Computed values

When FeIr4 in R-3m is calculated with HSE03 (remark: another spin order may be lower), the net magnetic moment is 3.60 μB/formula unit.